Computed values

Calculations on WMgRa<sub>2</sub>O<sub>6</sub> [No. 225] with DFT (r2SCAN) yield a formation energy of -2.9 eV atom⁻¹.

With DFT (r2SCAN), we obtain for Ti8GeBi2 [C2/m] a formation energy of -0.2 eV atom⁻¹.

With DFT (r2SCAN), we obtain for full-Heusler SnHfNi<sub>2</sub> a formation energy of -0.5 eV atom⁻¹.

Calculations on TiCoIrGe [I-4m2] with DFT (r2SCAN) yield a formation energy of -0.5 eV atom⁻¹.

Calculations on C<sub>13</sub>H<sub>24</sub>ClNO [No. 2] with r2SCAN+rVV10 yield a formation energy of -0.2 eV atom⁻¹.

With r2SCAN+rVV10, we obtain for Rb<sub>2</sub>LiCmI<sub>6</sub> [No. 225] a formation energy of -1.6 eV atom⁻¹.

With r2SCAN+rVV10, we obtain for In<sub>3</sub>Ni<sub>2</sub>Zr [No. 191] a formation energy of -0.1 eV atom⁻¹.

Calculations on NaSbBr<sub>4</sub> [No. 13] with r2SCAN+rVV10 yield a formation energy of -1.0 eV atom⁻¹.